DFT results

At the PBEsol level, GaCu$_2$ScO$_4$ in P$\bar{3}$m1 shows a unit cell volume of 94.32 Å³, a number of formula units Z of 1 and a volume per atom of 11.79 Å³.
According to r²SCAN, PtNi$_6$Sb in Fm$\bar{3}$m has a cell volume V (Z = 4) of 393.6 Å³.
At the r²SCANh level, Sn$_2$AlPd$_2$NiHf$_3$Li in Imm2 shows a volume of the conventional unit cell (Z = 2) of 362.2 Å³.
According to r²SCAN+rVV10, HfTiN2Cl2 in P21/m has a volume of the conventional unit cell (12 atoms) of 190.9 Å³.
According to PBEsol, IrMgCsCl$_6$ in P312 has a unit-cell volume (Z = 1) of 264.5 Å³.
At the HSE06 level, TaKN$_2$ in I$\bar{4}$2d shows a cell volume V (Z = 4) of 295.5 Å³ and a volume per atom of 18.47 Å³.
At the HSE06+D3 level, Sn$_2$PdS$_6$ in P$\bar{3}$1m shows a unit cell volume of 185.2 Å³ and a number of atoms in the cell of 9.
At the r²SCAN+U+rVV10 level, Cr(OH)F$_2$·H$_2$O in Cmc2$_1$ shows a conventional cell volume of 290.2 Å³ and a number of atoms in the cell of 32.
According to r²SCAN, SnMn$_6$MgGe$_5$ in P$\bar{6}$m2 has a unit cell volume (13 atoms) of 195.2 Å³.
According to PBEsol, NiFe$_2$B$_2$ in P2/m has a unit cell volume (Z = 1) of 42.04 Å³.
At the PBEsol level, CoPtCu2 in C2/m shows a cell volume V (Z = 2) of 98.79 Å³.
According to HSE06, Ni3Fe in Pmmm has a unit-cell volume (4 atoms) of 45.21 Å³ and a volume per atom of 11.30 Å³.
At the r²SCAN level, Ga$_3$NPSb in P3m1 shows a unit cell volume of 118.6 Å³ and a number of formula units Z of 1.
According to r²SCAN+SOC, CdGaZn$_2$Li in I$\bar{4}$m2 has a unit-cell volume (10 atoms) of 194.4 Å³ and a volume per atom of 19.44 Å³.
At the PET-OMat-S (machine-learned potential) level, Ni$_2$CoRuSi$_8$ in P4mm shows a volume of the unit cell of 163.8 Å³ and a number of atoms in the cell of 12.
According to HSE06, NdOF in P4/nmm has a cell volume of 78.52 Å³ and a number of atoms in the cell of 6.